First-principles data

DFT (r2SCAN) gives NpCr₂Si₂C in P4/mmm, tetragonal a lowest volume plasmon energy E_p of 17.33 eV, a fraction of incident sunlight absorbed by an opaque specimen of 50 %, a daylight transmittance of a 10 nm film of 24 % and a width of the photon-energy range with hyperbolic dispersion of 0.00 eV.